DFT results

1. AuInS2 (Pna21): mTASK photon energy at which the absorption coefficient reaches 10 μm⁻¹ 3.346 eV, R(589 nm) 18.64 %, refractive index at 589 nm 2.520, extinction coefficient κ (λ = 589 nm) 0.000, refractive index at 193 nm 2.354, extinction coefficient κ (λ = 193 nm) 1.177
2. AlGa3SSe3 (P3m1), at p = 4.5 GPa: r2SCAN+rVV10 photon energy at which the absorption coefficient reaches 10 μm⁻¹ 3.145 eV, R(589 nm) 25.67 %, refractive index at 589 nm 3.053, extinction coefficient κ (λ = 589 nm) 0.049, refractive index at 193 nm 2.076, extinction coefficient κ (λ = 193 nm) 2.419
3. In6TeSe2S3 (P3m1): HSE06+D3 photon energy at which the absorption coefficient reaches 10 μm⁻¹ 3.241 eV, R(589 nm) 21.83 %, refractive index at 589 nm 2.751, extinction coefficient κ (λ = 589 nm) 0.085, refractive index at 193 nm 1.731, extinction coefficient κ (λ = 193 nm) 2.208
4. HgGeO3 (R-3c): M08-HX photon energy at which the absorption coefficient reaches 10 μm⁻¹ 6.893 eV, R(589 nm) 9.899 %, refractive index at 589 nm 1.918, extinction coefficient κ (λ = 589 nm) 0.000, refractive index at 193 nm 2.211, extinction coefficient κ (λ = 193 nm) 0.005
5. Al2Ga2MgO8Zn (Imm2), -1.5% equibiaxial strain in (001), other strain components zero: r²SCAN photon energy at which the absorption coefficient reaches 10 μm⁻¹ 5.611 eV, R(589 nm) 8.314 %, refractive index at 589 nm 1.810, extinction coefficient κ (λ = 589 nm) 0.000, refractive index at 193 nm 2.032, extinction coefficient κ (λ = 193 nm) 0.241
6. Ba5Bi2OSe (P4/mmm): LDA photon energy at which the absorption coefficient reaches 10 μm⁻¹ 1.319 eV, R(589 nm) 31.54 %, refractive index at 589 nm 2.991, extinction coefficient κ (λ = 589 nm) 1.244, refractive index at 193 nm 0.952, extinction coefficient κ (λ = 193 nm) 1.590
7. SrBi2O6 (P-31m), +1% uniaxial strain along [11-20]: mBJ photon energy at which the absorption coefficient reaches 10 μm⁻¹ 3.228 eV, R(589 nm) 11.78 %, refractive index at 589 nm 2.045, extinction coefficient κ (λ = 589 nm) 0.000, refractive index at 193 nm 1.956, extinction coefficient κ (λ = 193 nm) 0.683
8. Li7O6Ta (R3), +1.5% [0001]/[11-20] shear strain: r²SCAN photon energy at which the absorption coefficient reaches 10 μm⁻¹ 5.268 eV, R(589 nm) 9.474 %, refractive index at 589 nm 1.889, extinction coefficient κ (λ = 589 nm) 0.000, refractive index at 193 nm 1.814, extinction coefficient κ (λ = 193 nm) 1.177